Computed values

We ran DFT-r2SCAN on ZrTi2Ni2Pd2As4 [Pm] and found that its mean net atomic charge of Zr from Bader analysis is 1.69 e, its mean net atomic charge of Ti from Bader analysis is 1.44 e, its mean net atomic charge of Ni from Bader analysis is -0.13 e, its mean net atomic charge of Pd from Bader analysis is -0.51 e and its mean net atomic charge of As from Bader analysis is -0.82 e.
We ran DFT-PBEsol on GaAl3BSb5 [R3m] and found that its lowest optical phonon frequency at Γ (imaginary shown as negative) is 34.74 cm-1.
When Sb_Sn in SnS2 [R-3m] (position 3a, x/a = 0, y/b = 0, z/c = 0) is calculated with r2SCAN+rVV10 with HSE06 band edges, the ZPL energy for hole capture by the 0 charge state is 1.44 eV, the E_rel (h⁺ capture at q = 0) is 0.36 eV, the ⟨ħω⟩ (h⁺ capture, initial q = 0) is 32 meV, the S (Huang–Rhys, lower bound) for h⁺ capture at q = 0 is 11.0, the classical hole capture barrier from the configuration coordinate diagram (initial charge 0) is 0.83 eV and the PL band maximum ħω_max for radiative capture of a VBM hole in charge state 0 is 1.08 eV.
When the (11-20) surface of VMoC [P3m1] (5.9 Å film) is calculated with DFT-HSE06, the E_vac − E_F is 3.9 eV.
We ran DFT-r2SCAN on RbAg5F8 [C2/m] and found that its transport spin polarization P_t is -100 %.
When α-oxygen (O) (pressure: 4.5 GPa) is calculated with rev-vdW-DF2, the atomic volume is 13 Å³ per atom.
When ScAg2 [I4/mmm] is calculated with DFT-r2SCAN, the colour parameter L* is 79, the CIE a* is -12, the yellowness (b*) is 14 and the CIE 1976 a,b chroma is 19.
We ran DFT-HSE06 on the (1 1 -1) face of BaCaCuO3 [C2/m] (outermost layer Ba, subsurface O, from the bulk band edges) and found that its surface ionisation energy is 3.8 eV.
When Ba3Nb2TiO9 [P-3m1] is calculated with DFT-PBEsol, the near-Fermi-level density of states (DOS, window half-width ≈ 0.4 eV) is 0.229 states/eV per atom.
When Fe5Cd [Cmmm] is calculated with DFT-PBEsol, the lowest optical phonon frequency at Γ (imaginary shown as negative) is 80.71 cm-1.
We ran DFT (LDA) on PtCu2Ga [P4/mmm] (remark: doubtful: differences from other cells or methods may come from unequal k-meshes, smearings or other settings; without LO-TO splitting) and found that its highest optical phonon frequency at Γ is 240 cm-1.
When Ag2GaBO4 [I-4] is calculated with DFT-r2SCAN, the density ρ is 6.65 g/cm³, the energy relative to the most stable decomposition products is 77 meV/atom and the cohesive energy of the solid is 4.74 eV/atom.
When Sr3LaNb3O12 [R3] is calculated with DFT-r2SCAN, the ω_LO,max is 841 cm-1.
We ran DFT-r2SCAN on ZrMnCo2Ir2Al2 [P-4m2] and found that its slope of ln(magnetic moment) vs. ln(volume) is 0.82 and its hydrostatic bulk modulus is 195 GPa.
We ran DFT-r2SCAN on BaYAu [P4/nmm] (remark: metallic, and in good metals electrons carry most of the heat) and found that its Pugh's ratio B/G is 3.76, its longitudinal sound velocity is 2.63 km/s, its transverse speed of sound is 1.16 km/s, its Debye-averaged speed of sound is 1.31 km/s, its Debye temperature is 121 K and its minimum lattice contribution to the thermal conductivity is 0.26 W/(m·K).
We ran r2SCAN with HSE06 band edges on Eu_Sm in SmBO3 [P-1] (2i Wyckoff site with reduced coordinates (0.44, 0.22, 0.81)) and found that its unpaired electron count excluding 4f shells at charge 0 is 6, its unpaired electron count excluding 4f shells at charge -1 is 7 and its unpaired electron count excluding 4f shells at charge -2 is 8.
When Ba2Cu2US5 [C2/m] is calculated with DFT-r2SCAN, the absolute value of the nuclear quadrupole coupling constant of copper is 11.7 MHz and the highest Cu NQR frequency is 6.09 MHz.
We ran r2SCAN + SOC on CrTiWO6 [P42nm] and found that its Cr orbital magnetic moment (spin quantization axis along c) is -0.037 μ_B, its Ti orbital magnetic moment (spin quantization axis along c) is 0.013 μ_B, its W orbital magnetic moment (spin quantization axis along c) is -0.147 μ_B, its orbital contribution to the Cr magnetic moment with spins oriented along the a axis is -0.029 μ_B, its orbital contribution to the Ti magnetic moment with spins oriented along the a axis is -0.004 μ_B and its orbital contribution to the W magnetic moment with spins oriented along the a axis is -0.113 μ_B.
We ran DFT-r2SCAN on Zr3Rh4P4 [Immm] and found that its 4d-projected local density of states at the Fermi level per eV per zirconium atom is 0.56, its 4d-projected local density of states at the Fermi level per eV per rhodium atom is 0.46 and its 3p-projected local density of states at the Fermi level per eV per phosphorus atom is 0.18.
When In5P3Te3 [Pc] is calculated with r2SCAN+rVV10, the density ρ is 5.32 g/cm³, the energy relative to the most stable decomposition products is 12 meV/atom and the cohesive energy of the solid is 3.22 eV/atom.
When Sc vacancy in ScInS3 [Cmc21] is calculated with r2SCAN+rVV10 with HSE06 band edges (remark: further charges may be stable), the number of unpaired electrons per defect of charge +3 is 0.00, the number of unpaired electrons per defect of charge +1 is 0.00, the number of unpaired electrons per defect of charge -1 is 0.00, the number of unpaired electrons per defect of charge -2 is 1 and the number of unpaired electrons per defect of charge -3 is 0.00.
We ran DFT-r2SCAN on Rb2Ag2TiSe4 [C222] and found that its harmonic average of the effective mass of holes over crystal directions is 0.726 m₀ and its median ħω of optical transitions is 4.957 eV.
When Ce2TaWN6 [P2_1/c] is calculated with DFT-r2SCAN, the EFG V_zz (Ta) is -6.49 ×10²¹ V/m², the asymmetry parameter of the electric field gradient at Ta is 0.70, the absolute value of the nuclear quadrupole coupling constant of tantalum is 497 MHz, the highest Ta NQR frequency is 101 MHz, the EFG V_zz (W) is -8.32 ×10²¹ V/m² and the asymmetry parameter of the electric field gradient at W is 0.47.
We ran DFT-r2SCAN on Sn2Si3Ge3 [Pm] and found that its density ρ is 4.585 g/cm³, its mean distance to the closest neighbouring atom is 2.448 Å, its length of lattice vector a is 6.766 Å, its cell length b is 4.076 Å, its lattice parameter c is 7.085 Å and its angle β between the conventional lattice vectors a and c is 90.00 °.
We ran DFT-r2SCAN on O_i in Sc3ZrN3 [I-43m] (remark: with one N atom pushed out of its site) and found that its partial atomic volume of a single added O atom is -2.4 Å3.
We ran DFT-r2SCAN on VMnP [P-62m] and found that its DOS(E_F) is 0.51 per eV per atom.
We ran DFT-r2SCAN on YScOSe2 [P4/nmm] (at T = 300 K) and found that its median free path of the heat carriers is 14 nm, its v_median of heat-carrying phonons is 2.6 km/s and its median τ_ph (heat carriers) is 5.8 ps.
When Rb2NaMnO4 [P2_1/m] is calculated with r2SCAN+U shifted to the HSE06 gap, the n_b(589 nm) is 1.79, the real part of the refractive index for E ∥ a at 589 nm is 1.80 and the c-axis refractive index at 589 nm is 1.83.
When Cu2SiTe3 [Cmc21] is calculated with PET-OMAD-S (machine-learned potential), the bulk modulus K is 59 GPa.
When the (0 1 0) face of In5P4Sb [Imm2] (t_film = 10.6 Å) is calculated with DFT-PBEsol, the γ_surf is 0.6 J/m².
We ran r2SCAN with HSE06 band edges on V_O in M-type LuTaO4 (at (0.25, 0.47, 0.22), Wyckoff 8f) and found that its (-/2-) CTL above the VBM is 5.59 eV and its (-/2-) CTL below the CBM is 0.13 eV.
When PbTe2 [Pa-3] is calculated with r2SCAN+rVV10, the Pb-projected mean phonon frequency is 57 cm-1 and the Te-projected mean phonon frequency is 85 cm-1.